PBEsol+DMFT run on MoReS6Ti (Cm, No. 8), under 3 GPa pressure finished: electronic heat capacity coefficient γ = 4.698 mJ/(mol K²)
PBEsol+DMFT run on 3R-niobium diselenide (NbSe2) finished: electronic heat capacity coefficient γ = 7.938 mJ/(mol K²) [lab value: NbSe2 (P63/mmc): Sommerfeld coefficient 20.49 mJ/(mol K²)]
DFT (r2SCAN) run on CoGe2Y (Immm, No. 71) finished: energy above hull = 16 meV/atom, cohesive energy = 4.76 eV/atom, states at Fermi level = 0.34 per eV per atom, unenhanced Sommerfeld coefficient = 3.20 mJ/(mol K²), density = 7.03 g/cm³
DFT (r2SCAN) run on NSb2Ti4 (I4/mmm, No. 139) finished: energy above hull = 59 meV/atom, cohesive energy = 5.00 eV/atom, states at Fermi level = 0.66 per eV per atom, unenhanced Sommerfeld coefficient = 10.85 mJ/(mol K²), density = 6.17 g/cm³, formation energy with spin-orbit coupling = -0.911 eV/atom
DFT (r2SCAN) run on TlHg2CdF8 (Pmmm) finished: energy above hull = 33 meV/atom, cohesive energy = 2.83 eV/atom, states at Fermi level = 0.09 per eV per atom, unenhanced Sommerfeld coefficient = 2.5 mJ/(mol K²), density = 8.46 g/cm³, formation energy with spin-orbit coupling = -1.876 eV/atom
r2SCAN+rVV10 run on AgHg2InS4 (Cm, No. 8) finished: energy above hull = 42 meV/atom, cohesive energy = 2.81 eV/atom, states at Fermi level = 0.003 per eV per atom, unenhanced Sommerfeld coefficient = 0.064 mJ/(mol K²), density = 6.27 g/cm³, formation energy with spin-orbit coupling = -0.361 eV/atom
DFT (r2SCAN) run on Ca2N2Sr (P-3m1, No. 164) finished: isochoric heat capacity (50 K) = 25.5 J/(mol K), isochoric heat capacity (100 K) = 58.5 J/(mol K), isochoric heat capacity (200 K) = 95.5 J/(mol K), isochoric heat capacity (298 K) = 109.5 J/(mol K), isochoric heat capacity (600 K) = 120.5 J/(mol K), isochoric heat capacity (1000 K) = 123.0 J/(mol K)
DFT (r2SCAN) run on U2SiO8·2H2O (Fddd) finished: vibrational entropy (50 K) = 31 J/(mol K), vibrational entropy (100 K) = 94 J/(mol K), vibrational entropy (200 K) = 212 J/(mol K), vibrational entropy (298 K) = 313 J/(mol K), vibrational entropy (600 K) = 532 J/(mol K), vibrational entropy (1000 K) = 716 J/(mol K)
PBEsol+DMFT run on MnP-type vanadium monosulfide (VS) finished: electronic heat capacity coefficient γ = 7.314 mJ/(mol K²)
DFT (r2SCAN) run on V4Si2C (Pbam) finished: energy above hull = 97 meV/atom, cohesive energy = 5.67 eV/atom, states at Fermi level = 0.57 per eV per atom, unenhanced Sommerfeld coefficient = 9.45 mJ/(mol K²), density = 5.28 g/cm³
r2SCAN+rVV10 run on AsLa6S2Te3 (C2/m, No. 12) finished: energy above hull = 6 meV/atom, cohesive energy = 5.58 eV/atom, states at Fermi level = 0.40 per eV per atom, unenhanced Sommerfeld coefficient = 11.3 mJ/(mol K²), density = 6.24 g/cm³, formation energy with spin-orbit coupling = -2.065 eV/atom
PBEsol+DMFT run on gamma′-Ni3Al (Pm-3m) finished: electronic heat capacity coefficient γ = 19.476 mJ/(mol K²) [lab value: Sommerfeld coefficient 10.74 ×10⁻⁴ k_B/K per atom for Ni3Al (Cu3Au type, zero field, fit with spin-fluctuation term, low-temperature heat capacity)]
DFT (r2SCAN) run on NiSb co-doped with Ag (5 of 10 Ni sites) and Pb (5 of 10 Sb sites) (remark: it fails the test of stability) finished: volume change on forming from the elements = -6.16 %, heat of formation = -0.0167 eV/atom, energy above competing phases = 0.1107 eV/atom
PBEsol+DMFT run on Ti2Se (P63/mmc) finished: electronic heat capacity coefficient γ = 5.277 mJ/(mol K²)
r2SCAN+rVV10, harmonic, at constant volume run on BaGeAs2 (I-42d) finished: harmonic heat capacity at 298 K by r2SCAN = 95.2 J/(mol K)
a learned potential, harmonic, on a structure that the potential relaxed and DFT didn't run on In8IrSc2 (P4/mmm, No. 123) finished: ratio of the lowest phonon gap's upper edge to its lower (1 if there is no gap) by a learned potential = 1, zero-point energy by a learned potential = 22.3 meV per atom, vibrational entropy at 298 K by a learned potential = 452 J/(mol K)
r2SCAN+rVV10 run on BrCoTh (P-3m1, No. 164) finished: energy above hull = 0.0 meV/atom, cohesive energy = 5.22 eV/atom, states at Fermi level = 0.20 per eV per atom, unenhanced Sommerfeld coefficient = 1.44 mJ/(mol K²), density = 8.26 g/cm³, formation energy with spin-orbit coupling = -0.949 eV/atom
PBEsol+DMFT run on Co3NiPt3Sn (Amm2, No. 38) finished: electronic heat capacity coefficient γ = 197.28 mJ/(mol K²)
DFT (r2SCAN) run on La2Ni4PdSi3 (P-4m2) finished: energy above hull = 92 meV/atom, cohesive energy = 5.13 eV/atom, states at Fermi level = 0.71 per eV per atom, unenhanced Sommerfeld coefficient = 16.8 mJ/(mol K²), density = 7.11 g/cm³
PBEsol+DMFT run on Cr2CuRu3 (P4/mmm, No. 123) finished: electronic heat capacity coefficient γ = 25.002 mJ/(mol K²)
DFT (r2SCAN) run on Ba4InIr (C2/c, No. 15) finished: energy above hull = 42 meV/atom, cohesive energy = 3.25 eV/atom, states at Fermi level = 0.48 per eV per atom, unenhanced Sommerfeld coefficient = 6.78 mJ/(mol K²), density = 5.97 g/cm³, formation energy with spin-orbit coupling = -0.295 eV/atom
DFT (r2SCAN) run on La5Ga2Sn5 (C2/m) finished: energy above hull = 51 meV/atom, cohesive energy = 4.28 eV/atom, states at Fermi level = 0.47 per eV per atom, unenhanced Sommerfeld coefficient = 13.3 mJ/(mol K²), density = 6.68 g/cm³, formation energy with spin-orbit coupling = -0.818 eV/atom
DFT (r2SCAN) run on IrSi2Zr (Cmcm, No. 63) finished: energy above hull = 72 meV/atom, cohesive energy = 6.39 eV/atom, states at Fermi level = 0.56 per eV per atom, unenhanced Sommerfeld coefficient = 5.24 mJ/(mol K²), density = 8.72 g/cm³, formation energy with spin-orbit coupling = -0.844 eV/atom
DFT (r2SCAN) run on Ta5Ge3 (I4/mcm) finished: isochoric heat capacity (50 K) = 56.0 J/(mol K), isochoric heat capacity (100 K) = 126.4 J/(mol K), isochoric heat capacity (200 K) = 174.4 J/(mol K), isochoric heat capacity (298 K) = 187.2 J/(mol K), isochoric heat capacity (600 K) = 196.8 J/(mol K), isochoric heat capacity (1000 K) = 198.4 J/(mol K)
DFT (r2SCAN) run on In3N3Sc4Zr2 (C2/c, No. 15) finished: energy above hull = 30 meV/atom, cohesive energy = 5.40 eV/atom, states at Fermi level = 0.36 per eV per atom, unenhanced Sommerfeld coefficient = 10.2 mJ/(mol K²), density = 6.00 g/cm³
DFT (r2SCAN) run on SbSi2Ti5 (I4/mcm, No. 140) finished: energy above hull = 6 meV/atom, cohesive energy = 5.16 eV/atom, states at Fermi level = 0.84 per eV per atom, unenhanced Sommerfeld coefficient = 15.84 mJ/(mol K²), density = 5.26 g/cm³, formation energy with spin-orbit coupling = -0.743 eV/atom
DFT (r2SCAN) run on Ga5Ni (I4/mcm, No. 140) finished: vibrational entropy (50 K) = 27.6 J/(mol K), vibrational entropy (100 K) = 84.0 J/(mol K), vibrational entropy (200 K) = 170.4 J/(mol K), vibrational entropy (298 K) = 226.2 J/(mol K), vibrational entropy (600 K) = 328.8 J/(mol K), vibrational entropy (1000 K) = 404.4 J/(mol K)
PBEsol+DMFT run on Hf2VCN2 (P3m1), (11-20) surface, 6.3 Å film finished: electronic heat capacity coefficient γ = 7.476 mJ/(mol K²)
DFT (r2SCAN) run on O4TeZn (P2/c, No. 13) finished: isochoric heat capacity (50 K) = 15.6 J/(mol K), isochoric heat capacity (100 K) = 43.8 J/(mol K), isochoric heat capacity (200 K) = 86.4 J/(mol K), isochoric heat capacity (298 K) = 111.0 J/(mol K), isochoric heat capacity (600 K) = 137.4 J/(mol K), isochoric heat capacity (1000 K) = 145.2 J/(mol K)
DFT (r2SCAN) run on AsPTiZr (P-6m2, No. 187) finished: energy above hull = 14 meV/atom, cohesive energy = 5.51 eV/atom, states at Fermi level = 0.33 per eV per atom, unenhanced Sommerfeld coefficient = 3.16 mJ/(mol K²), density = 5.70 g/cm³
DFT (r2SCAN) run on AgGa5Zn8 (I-4, No. 82) finished: energy above hull = 92 meV/atom, cohesive energy = 1.98 eV/atom, states at Fermi level = 0.27 per eV per atom, unenhanced Sommerfeld coefficient = 8.7 mJ/(mol K²), density = 6.87 g/cm³
PBEsol+DMFT run on Al3Co2Rh (P4/mmm, No. 123) finished: electronic heat capacity coefficient γ = 9.750 mJ/(mol K²)